Computed values

At the HSE06 + spin-orbit coupling level, Si2Se [Cmcm] shows an intrinsic electrical conductivity in the a direction divided by the relaxation time at room temperature of 0.00037 ×10¹⁸ per Ω m s, an intrinsic electrical conductivity in the a direction divided by the relaxation time at 600 K of 0.11 ×10¹⁸ per Ω m s, an intrinsic electrical conductivity in the a direction divided by the relaxation time at 900 K of 0.95 ×10¹⁸ per Ω m s, an intrinsic σ/τ along b at room temperature of 5.4e-05 ×10¹⁸ per Ω m s, an intrinsic σ/τ along b at 600 K of 0.016 ×10¹⁸ per Ω m s and an intrinsic σ/τ along b at 900 K of 0.12 ×10¹⁸ per Ω m s.

At the HSE06 + spin-orbit coupling level, orthorhombic BiZnBa2Sb [Cmc21, No. 36] shows an undoped conductivity σ along lattice vector c divided by scattering time τ at room temperature of 0.0042 ×10¹⁸ per Ω m s, an undoped conductivity σ along lattice vector c divided by scattering time τ at 600 K of 0.13 ×10¹⁸ per Ω m s and an undoped conductivity σ along lattice vector c divided by scattering time τ at 900 K of 0.50 ×10¹⁸ per Ω m s.

According to r2SCAN + spin-orbit coupling, LaPdScSe3 [P21/m] (remark: The undoped crystal's own electrons and holes change the coefficient by 10 μV/K or more up to 10²⁰ per cm³ at 300 K, up to 10²⁰ at 600 K and up to 10²⁰ at 900 K, and the second set's often at heavier doping and lower temperature too. Those values, of which some even have their sign reversed, hang on the overlap, and on giving electrons and holes the same relaxation time. r2SCAN can close a real gap. HSE06 gives these bands a gap of 0.21 eV) has an electrical conductivity divided by relaxation time (undoped, third-best conducting axis, 300 K) of 0.69 ×10¹⁸ per Ω m s, an electrical conductivity divided by relaxation time (undoped, third-best conducting axis, 600 K) of 0.99 ×10¹⁸ per Ω m s and an electrical conductivity divided by relaxation time (undoped, third-best conducting axis, 900 K) of 1.3 ×10¹⁸ per Ω m s.

At the r2SCAN + spin-orbit coupling level, orthorhombic AlGaInSb3 [Imm2, No. 44] (remark: The undoped crystal's own electrons and holes change the coefficient by 10 μV/K or more up to 10¹⁸ per cm³ at 600 K and up to 10¹⁹ at 900 K, and the second set's often at heavier doping and lower temperature too. Those values, of which some even have their sign reversed, hang on the gap, and on giving electrons and holes the same relaxation time. r2SCAN usually makes a gap too narrow. HSE06 gives these bands a gap of 0.72 eV) shows a σ/τ at zero doping and T = 300 K of 0.00011 ×10¹⁸ per Ω m s, a σ/τ at zero doping and T = 600 K of 0.026 ×10¹⁸ per Ω m s and a σ/τ at zero doping and T = 900 K of 0.25 ×10¹⁸ per Ω m s.

At the r2SCAN + spin-orbit coupling level, orthorhombic AuSrBaN [Cmcm, No. 63] (remark: The undoped crystal's own electrons and holes change the coefficient by 10 μV/K or more up to 10¹⁹ per cm³ at 300 K, up to 10²⁰ at 600 K and up to 10²¹ at 900 K, and the second set's often at heavier doping and lower temperature too. Those values, of which some even have their sign reversed, hang on the gap, and on giving electrons and holes the same relaxation time. r2SCAN usually makes a gap too narrow) shows a σ/τ at zero doping and T = 300 K of 0.10 ×10¹⁸ per Ω m s, a σ/τ at zero doping and T = 600 K of 1.3 ×10¹⁸ per Ω m s and a σ/τ at zero doping and T = 900 K of 3.9 ×10¹⁸ per Ω m s.

According to r2SCAN + spin-orbit coupling, rhombohedral HoTlSe2 [R-3m, No. 166] has a σ/τ at zero doping and T = 900 K of 0.0024 ×10¹⁸ per Ω m s.

At the r2SCAN + spin-orbit coupling level, BaGa2H2 [P-3m1] (remark: The undoped crystal's own electrons and holes change the coefficient by 10 μV/K or more up to 10²⁰ per cm³ at 300 K, up to 10²⁰ at 600 K and up to 10²⁰ at 900 K, and the second set's often at heavier doping and lower temperature too. Those values, of which some even have their sign reversed, hang on the overlap, and on giving electrons and holes the same relaxation time. r2SCAN can close a real gap. HSE06 gives these bands no gap) shows a σ/τ at zero doping and T = 300 K of 28 ×10¹⁸ per Ω m s, a σ/τ at zero doping and T = 600 K of 30 ×10¹⁸ per Ω m s and a σ/τ at zero doping and T = 900 K of 34 ×10¹⁸ per Ω m s.

At the HSE06 + spin-orbit coupling level, rhombohedral ZrHf3S8 [R-3m, No. 166] shows an intrinsic electrical conductivity in the a direction divided by the relaxation time at 900 K of 0.00050 ×10¹⁸ per Ω m s and an undoped conductivity σ along lattice vector c divided by scattering time τ at 900 K of 0.00044 ×10¹⁸ per Ω m s.

At the r2SCAN + spin-orbit coupling level, tetragonal PdCaF4 [I4/mcm, No. 140] (remark: The undoped crystal's own electrons and holes change the coefficient by 10 μV/K or more up to 10¹⁹ per cm³ at 900 K, and the second set's often at heavier doping and lower temperature too. Those values, of which some even have their sign reversed, hang on the gap, and on giving electrons and holes the same relaxation time. r2SCAN usually makes a gap too narrow. HSE06 gives these bands a gap of 3.42 eV; The holes are so heavy that they may hop rather than move in bands, which the calculation assumes) shows a σ/τ at zero doping and T = 900 K of 0.0026 ×10¹⁸ per Ω m s.

At the HSE06 + spin-orbit coupling level, orthorhombic BaTeSe [Imm2, No. 44] shows an undoped conductivity σ along lattice vector c divided by scattering time τ at room temperature of 1.9 ×10¹⁸ per Ω m s, an undoped conductivity σ along lattice vector c divided by scattering time τ at 600 K of 1.9 ×10¹⁸ per Ω m s and an undoped conductivity σ along lattice vector c divided by scattering time τ at 900 K of 1.9 ×10¹⁸ per Ω m s.

At the HSE06 + spin-orbit coupling level, orthorhombic antiperovskite Sr3SiO shows an intrinsic electrical conductivity in the a direction divided by the relaxation time at 600 K of 0.0039 ×10¹⁸ per Ω m s, an intrinsic electrical conductivity in the a direction divided by the relaxation time at 900 K of 0.081 ×10¹⁸ per Ω m s, an intrinsic σ/τ along b at 600 K of 0.0052 ×10¹⁸ per Ω m s, an intrinsic σ/τ along b at 900 K of 0.096 ×10¹⁸ per Ω m s, an undoped conductivity σ along lattice vector c divided by scattering time τ at 600 K of 0.0038 ×10¹⁸ per Ω m s and an undoped conductivity σ along lattice vector c divided by scattering time τ at 900 K of 0.078 ×10¹⁸ per Ω m s.

At the HSE06 + spin-orbit coupling level, hexagonal AgSrAs [P63/mmc, No. 194] shows a σ/τ at zero doping and T = 300 K of 0.0010 ×10¹⁸ per Ω m s, a σ/τ at zero doping and T = 600 K of 0.069 ×10¹⁸ per Ω m s and a σ/τ at zero doping and T = 900 K of 0.35 ×10¹⁸ per Ω m s.

According to r2SCAN + spin-orbit coupling, rhombohedral Hg5Te4S [R3m, No. 160] (remark: The undoped crystal's own electrons and holes change the coefficient by 10 μV/K or more up to 10¹⁹ per cm³ at 300 K, up to 10²⁰ at 600 K and up to 10²⁰ at 900 K, and the second set's often at heavier doping and lower temperature too. Those values, of which some even have their sign reversed, hang on the gap, and on giving electrons and holes the same relaxation time. r2SCAN usually makes a gap too narrow) has a σ/τ at zero doping and T = 300 K of 0.68 ×10¹⁸ per Ω m s, a σ/τ at zero doping and T = 600 K of 2.0 ×10¹⁸ per Ω m s and a σ/τ at zero doping and T = 900 K of 3.8 ×10¹⁸ per Ω m s.

According to HSE06 + spin-orbit coupling, CuInGeSe4 [I-4] has an intrinsic electrical conductivity in the a direction divided by the relaxation time at 900 K of 0.00020 ×10¹⁸ per Ω m s and an undoped conductivity σ along lattice vector c divided by scattering time τ at 900 K of 0.00012 ×10¹⁸ per Ω m s.

At the HSE06 + spin-orbit coupling level, TlAgSe [Pnma] shows an intrinsic electrical conductivity in the a direction divided by the relaxation time at 600 K of 0.00068 ×10¹⁸ per Ω m s, an intrinsic electrical conductivity in the a direction divided by the relaxation time at 900 K of 0.031 ×10¹⁸ per Ω m s, an intrinsic σ/τ along b at 600 K of 0.00068 ×10¹⁸ per Ω m s, an intrinsic σ/τ along b at 900 K of 0.034 ×10¹⁸ per Ω m s, an undoped conductivity σ along lattice vector c divided by scattering time τ at 600 K of 0.00045 ×10¹⁸ per Ω m s and an undoped conductivity σ along lattice vector c divided by scattering time τ at 900 K of 0.023 ×10¹⁸ per Ω m s.

At the HSE06 + spin-orbit coupling level, orthorhombic HfCuTlSe3 [Cmcm, No. 63] shows an intrinsic electrical conductivity in the a direction divided by the relaxation time at 600 K of 0.00025 ×10¹⁸ per Ω m s, an intrinsic electrical conductivity in the a direction divided by the relaxation time at 900 K of 0.022 ×10¹⁸ per Ω m s, an intrinsic σ/τ along b at 600 K of 7.5e-06 ×10¹⁸ per Ω m s, an intrinsic σ/τ along b at 900 K of 0.00080 ×10¹⁸ per Ω m s, an undoped conductivity σ along lattice vector c divided by scattering time τ at 600 K of 5.9e-05 ×10¹⁸ per Ω m s and an undoped conductivity σ along lattice vector c divided by scattering time τ at 900 K of 0.0051 ×10¹⁸ per Ω m s.